First-principles data

| compound | case | theory | result |
|---|---|---|---|
| P63/mmc WS2(0001) on P63/mmc MoTe2(0001) | - | r2SCAN+rVV10 | W_sep 0.321 J m⁻²; closest atomic contact across the interface 3.67 angstrom; interface dipole potential step ΔV 0.0500 eV |
| Al2H2Sr | (11-20)-oriented film, t ≈ 14 Å, outermost H atoms replaced with Cl | r²SCAN | density of states N(E) averaged over approximately EF ± 0.2 eV 0.183 states/eV per atom |